r²SCAN predicts that Zr3YN [Pm-3m] has a bulk modulus of 114 GPa.